DFT results

Q: What does r2SCAN give for Co7P4 [P-6m2]?
A: The log-log slope of magnetic moment versus volume is 2.27 and the bulk modulus (K) is 222 GPa.

Q: What does r2SCAN give for full-Heusler Rh2MnSi?
A: The imaginary part of the dielectric constant due to interband transitions at 0.5 eV is 19, the imaginary part of the dielectric constant due to interband transitions at 0.75 eV is 19, the imaginary part of the dielectric constant due to interband transitions at 1 eV is 16, the imaginary part of the dielectric constant due to interband transitions at 1.25 eV is 15, the imaginary part of the dielectric constant due to interband transitions at 1.5 eV is 16 and the imaginary part of the dielectric constant due to interband transitions at 2 eV is 15.

Q: What does r2SCAN give for Cs2RbZnF6 [Fm-3m]?
A: The reflectivity at 450 nm is 19 %, the reflectivity at 550 nm is 7 %, the reflectivity at 633 nm is 4 % and the reflectivity at 650 nm is 4 %.

Task: estimate the r2SCAN result for the (0001) surface of L11 PtAg [R-3m] (ending in Ag over Pt).
Answer: electron work function 4.71 eV

Q: What does r2SCAN+D3(BJ) give for zinc-blende beryllium sulfide [F-43m] (-1% strain applied along the [110] axis)?
A: The atomic volume is 14.2 Å^3/atom.

Q: What does r2SCAN+U + spin-orbit coupling give for CdI2-type nickel dioxide (remark: The undoped crystal's own electrons and holes change the coefficient by 10 μV/K or more up to 10¹⁸ per cm³ at 900 K, and the second set's often at heavier doping and lower temperature too. Those values hang on the gap, and on giving electrons and holes the same relaxation time. HSE06 gives these bands a gap of 2.48 eV)?
A: The Sa (undoped, 900 K) is -416 μV K⁻¹ and the c-axis Seebeck coefficient αc (undoped, T = 900 K) is -365 μV K⁻¹.

Task: estimate the r2SCAN result for tetragonal BaPtIn2Sn [I4mm].
Answer: mean Bader charge on barium atoms 1.27 e, mean Bader charge on platinum atoms -1.34 e, mean Bader charge on indium atoms 0.27 e and mean Bader charge on tin atoms -0.46 e

Task: estimate the PBE0 result for the complex formed by magnesium replacing silicon and aluminum replacing silicon in beta-silicon nitride.
Answer: E(-/0) - E_VBM 0.90 eV, E(2-/-) - E_VBM 1.75 eV and E(3-/2-) - E_VBM 2.94 eV

Q: What does r2SCAN give for hexagonal CeNi5 [P6/mmm]?
A: The smallest nickel–nickel separation d_min is 2.42 Å and the nearest-neighbour Ce–Ni distance is 2.80 Å.

Task: estimate the r2SCAN result for monoclinic Ru2Co2Ni [P2/m] (remark: doubtful).
Answer: heat of formation 0.15 eV atom⁻¹

Q: What does r2SCAN give for cubic TaFe4Cd [F-43m]?
A: The atomic volume is 13.6 Å^3/atom.

Q: What does r2SCAN+rVV10 give for trigonal NaCuSnCl6 [P-31c]?
A: The 3d orbital population per Cu atom (occupied states) is 9.8, the mean energy of the filled copper 3d states measured from the valence band edge is -0.55 eV, the 5s orbital population per Sn atom (occupied states) is 0.9, the mean energy of the filled tin 5s states measured from the valence band edge is -8.71 eV, the 5p orbital population per Sn atom (occupied states) is 1.7 and the 3p orbital population per Cl atom (occupied states) is 5.5.

Task: estimate the r2SCAN result for cubic langbeinite Rb2Cd2(SO4)3.
Answer: mean on-site interatomic force constant (IFC) for Rb 30 N/m, mean on-site interatomic force constant (IFC) for Cd 139 N/m, mean on-site interatomic force constant (IFC) for S 1230 N/m and mean on-site interatomic force constant (IFC) for O 355 N/m

Task: estimate the r2SCAN+rVV10 result for a bilayer of RbCSO3F3.
Answer: work of separation 0.119 J/m², interlayer shear stiffness 10.3 GPa/nm and interlayer gap measured between outermost atom centers 0.902 Å

Q: What does r2SCAN give for CdGa4Bi4Se [R3m]?
A: The heat of formation is -0.16 eV atom⁻¹.

Q: What does MACE-MPA-0 (machine-learned potential) give for orthorhombic Hf2TaVGe2 [Immm]?
A: The atomic volume is 17.4 Å^3/atom.